| crystal | space group | functional | remark | highest zone-center phonon [cm⁻¹] |
|---|---|---|---|---|
| CaPtSbO6 | P-31c | r2SCAN | without LO-TO splitting | 663 |
| TiTa$_{3}$C$_{4}$ | Pm-3m | r2SCAN | without LO-TO splitting | 630 |
| CaMg$_{2}$F$_{6}$ | C2/m | r2SCAN | without LO-TO splitting | 564 |
| RbAuSeO$_{2}$ | C2/c | MACE-MPA-0 (machine-learned potential) | doubtful: it relaxed to a cell whose proportions differ from the given one's by over 8%; without LO-TO splitting | 656 |
| Fe2(PO4)3 | R-3c | r2SCAN+U | without LO-TO splitting | 1062 |
| Sc$_{4}$BS$_{3}$ | Cmmm | PET-MAD-S 1.6 (machine-learned potential) | without LO-TO splitting | 495 |
| CsRbHCl | R3m | PBEsol | without LO-TO splitting | 549 |
| Ti$_{3}$Zn | P6$_{3}$/mmc | HSE06 | without LO-TO splitting | 292 |